When F₆Na₃Sb (P2₁/c) is calculated with r2SCAN, the ΔE_hull is 91 meV/atom, the cohesive energy of the solid is 3.82 eV/atom, the mass per unit volume is 3.56 g/cm³ and the E_form (SOC) is -2.713 eV/atom.
When I₃Na₇O₂ (I4/mmm) is calculated with r2SCAN, the ΔE_hull is 0.0 meV/atom, the cohesive energy of the solid is 2.86 eV/atom, the mass per unit volume is 3.48 g/cm³ and the E_form (SOC) is -1.438 eV/atom.
When K₂AlF₅·H₂O (Cmcm) is calculated with r2SCAN, the elastic tensor component C44 is 29.4 GPa, the elastic tensor component C55 is 5.1 GPa and the elastic tensor component C66 is 5.1 GPa.
When BSe₃Sn (P1) is calculated with r2SCAN+rVV10, the calculated smallest direct band-gap energy Eg,dir is 1.28 eV and the calculated SOC-corrected band gap is 0.87 eV.